formula & space group & functional & result \\
\hline
SrMg$_{9}$Al$_{3}$ & C2/m & DFT-r2SCAN & energy above hull 20 meV/atom; cohesive energy 2.22 eV/atom; states at Fermi level 0.36 per eV per atom; unenhanced Sommerfeld coefficient 11.0 mJ/(mol K²); density 2.19 g/cm³ \\
TaIrAl & I4mm & DFT-r2SCAN & energy above hull 91 meV/atom; cohesive energy 6.91 eV/atom; states at Fermi level 0.56 per eV per atom; unenhanced Sommerfeld coefficient 3.96 mJ/(mol K²); density 14.58 g/cm³; formation energy with spin-orbit coupling -0.676 eV/atom \\
ZnGa$_{2}$SiO$_{6}$ & P2/m & PET-MAD, harmonic, on a structure that the potential relaxed and DFT didn't & ratio of the lowest phonon gap's upper edge to its lower (1 if there is no gap) by a learned potential 1.06; zero-point energy by a learned potential 78.8 meV per atom; vibrational entropy at 298 K by a learned potential 160 J/(mol K) \\
Al$_{2}$Se$_{2}$S & Imm2 & r2SCAN+rVV10 & isochoric heat capacity (50 K) 30.0 J/(mol K); isochoric heat capacity (100 K) 62.0 J/(mol K); isochoric heat capacity (200 K) 95.5 J/(mol K); isochoric heat capacity (298 K) 109.0 J/(mol K); isochoric heat capacity (600 K) 120.5 J/(mol K); isochoric heat capacity (1000 K) 123.0 J/(mol K) \\